First-principles data

r2SCAN meta-GGA gives BiCu2BS4 (I-42m) a unit cell volume of 289.6 Å³ and a number of atoms in the cell of 16.
r²SCAN+rVV10 predicts that KAg2SbS4 (I-42m) has a unit cell volume of 393.4 Å³ and a number of atoms in the cell of 16.
GGA-PBEsol gives Mn3SnN (Pm-3m) a unit cell volume (Z = 1) of 55.68 Å³.
BEEF-vdW gives NiAs-type SnCu (P6₃/mmc, #194) a unit cell volume of 79.83 Å³, a number of formula units Z of 2 and a volume per atom of 19.96 Å³.
r2SCAN meta-GGA gives La4Br5Cl (C2/m) a unit cell volume of 636.5 Å³ and a number of formula units Z of 2.
r2SCAN meta-GGA predicts that Sr2CuFeO6 (Fm-3m) has a unit cell volume of 447.2 Å³, a number of atoms in the cell of 40 and a volume per atom of 11.18 Å³.
HSE06 hybrid DFT gives AgCuIn2S4 (I-42m) a unit cell volume of 366.8 Å³, a number of atoms in the cell of 16 and a volume per atom of 22.93 Å³.
r2SCAN meta-GGA predicts that ScGaO₃ (R32, #155) has a unit cell volume (hexagonal axes) of 320.0 Å³, a number of formula units Z of 6 and a volume per atom of 10.67 Å³.
r2SCAN meta-GGA gives TiRu4Ge3 (I4/mmm) a unit cell volume of 219.1 Å³, a number of formula units Z of 2 and a volume per atom of 13.69 Å³.
GGA-PBEsol gives LuHf₂Zr (P6̄m2, #187) a unit cell volume (Z = 1) of 91.54 Å³.
GGA-PBEsol predicts that Zn₆STe₅ (C222, #21) has a unit cell volume of 630.6 Å³ and a number of atoms in the cell of 24.
r2SCAN meta-GGA gives BaMgTe₂ (R3m, #160) a unit cell volume (hexagonal axes) of 409.3 Å³ and a number of formula units Z of 3.
r2SCAN meta-GGA gives Co₃Pt₂O₆(OH)₄ (P1̄, #2) a unit cell volume of 177.8 Å³ and a number of atoms in the cell of 19.
GGA-PBEsol predicts that KBa₂InBr₆ (R3, #146) has a unit cell volume (hexagonal axes, 30 atoms) of 1226 Å³.
PET-OMAD-S+D3(BJ) (machine-learned potential) gives ordered InPSTe₂.₅Se₀.₅ (P1, #1) a unit cell volume of 331.6 Å³, a number of atoms in the cell of 12 and a volume per atom of 27.64 Å³.
r²SCAN+D3(BJ) gives RbLiZnO₂ (I4̄m2, #119) a unit cell volume (Z = 2) of 137.5 Å³.